Computed values

formula  symmetry  functional  result
rhombohedral Sr₃Pd₂Pt₇  R3̄m  r2SCAN  imaginary part of the interband dielectric function at 3 eV 9.2; imaginary part of the interband dielectric function at 5 eV 4.8
monoclinic MgZrAu₄  C2/m  r2SCAN  imaginary part of the interband dielectric function at 3 eV 13; imaginary part of the interband dielectric function at 5 eV 11
monoclinic Pd₃Au₄Zn₂  C2/m  r2SCAN  imaginary part of the interband dielectric function at 3 eV 11; imaginary part of the interband dielectric function at 5 eV 5.3
SrCa3Au4  P4/mmm  r2SCAN  imaginary part of the interband dielectric function at 0.5 eV 14; imaginary part of the interband dielectric function at 0.75 eV 5.2; imaginary part of the interband dielectric function at 1 eV 3.7; imaginary part of the interband dielectric function at 1.25 eV 3.5; imaginary part of the interband dielectric function at 1.5 eV 3.4; imaginary part of the interband dielectric function at 2 eV 3.5
orthorhombic Sr₃In₃Sn₂  Cmcm  r2SCAN  imaginary part of the interband dielectric function at 3 eV 15; imaginary part of the interband dielectric function at 5 eV 4.3
orthorhombic Y₃CTe₂  Immm  r2SCAN+rVV10  imaginary part of the interband dielectric function at 0.5 eV 2.5; imaginary part of the interband dielectric function at 0.75 eV 3.9; imaginary part of the interband dielectric function at 1 eV 0.46; imaginary part of the interband dielectric function at 1.25 eV 0.55; imaginary part of the interband dielectric function at 1.5 eV 1.1; imaginary part of the interband dielectric function at 2 eV 4.7
tetragonal Ir₃Zn  I4/mmm  r2SCAN  imaginary part of the interband dielectric function at 0.5 eV 51; imaginary part of the interband dielectric function at 0.75 eV 67; imaginary part of the interband dielectric function at 1 eV 59; imaginary part of the interband dielectric function at 1.25 eV 52; imaginary part of the interband dielectric function at 1.5 eV 48; imaginary part of the interband dielectric function at 2 eV 36
orthorhombic Mg₃Hf₂Ni₂  Cmmm  r2SCAN  imaginary part of the interband dielectric function at 0.5 eV 66; imaginary part of the interband dielectric function at 0.75 eV 39; imaginary part of the interband dielectric function at 1 eV 48; imaginary part of the interband dielectric function at 1.25 eV 45; imaginary part of the interband dielectric function at 1.5 eV 26; imaginary part of the interband dielectric function at 2 eV 20
orthorhombic CaLaIr₂Ga  Imm2  r2SCAN  imaginary part of the interband dielectric function at 3 eV 14; imaginary part of the interband dielectric function at 5 eV 6.8
tetragonal GdZrSb  I4/mmm  r2SCAN+rVV10  imaginary part of the interband dielectric function at 3 eV 11; imaginary part of the interband dielectric function at 5 eV 8.8
Hf2Ni3Cu2  C2/m  r2SCAN  imaginary part of the interband dielectric function at 0.5 eV 91; imaginary part of the interband dielectric function at 0.75 eV 64; imaginary part of the interband dielectric function at 1 eV 42; imaginary part of the interband dielectric function at 1.25 eV 31; imaginary part of the interband dielectric function at 1.5 eV 26; imaginary part of the interband dielectric function at 2 eV 17
orthorhombic LaCo₂B₆  Immm  r2SCAN  imaginary part of the interband dielectric function at 0.5 eV 31; imaginary part of the interband dielectric function at 0.75 eV 35; imaginary part of the interband dielectric function at 1 eV 23; imaginary part of the interband dielectric function at 1.25 eV 23; imaginary part of the interband dielectric function at 1.5 eV 24; imaginary part of the interband dielectric function at 2 eV 17
tetragonal Y₂Pt₃AlSi₄  P4̄m2  r2SCAN  imaginary part of the interband dielectric function at 0.5 eV 54; imaginary part of the interband dielectric function at 0.75 eV 29; imaginary part of the interband dielectric function at 1 eV 22; imaginary part of the interband dielectric function at 1.25 eV 19; imaginary part of the interband dielectric function at 1.5 eV 14; imaginary part of the interband dielectric function at 2 eV 15
tetragonal Pt₁₂AuSb₃  P4/mmm  r2SCAN  imaginary part of the interband dielectric function at 0.5 eV 34; imaginary part of the interband dielectric function at 0.75 eV 40; imaginary part of the interband dielectric function at 1 eV 42; imaginary part of the interband dielectric function at 1.25 eV 32; imaginary part of the interband dielectric function at 1.5 eV 36; imaginary part of the interband dielectric function at 2 eV 31
orthorhombic Nb₆ZnSn  Cmmm  r2SCAN  imaginary part of the interband dielectric function at 3 eV 21; imaginary part of the interband dielectric function at 5 eV 10
tetragonal Ag₄Al  I4/m  r2SCAN  imaginary part of the interband dielectric function at 0.5 eV 62; imaginary part of the interband dielectric function at 0.75 eV 35; imaginary part of the interband dielectric function at 1 eV 12; imaginary part of the interband dielectric function at 1.25 eV 6.0; imaginary part of the interband dielectric function at 1.5 eV 3.6; imaginary part of the interband dielectric function at 2 eV 2.7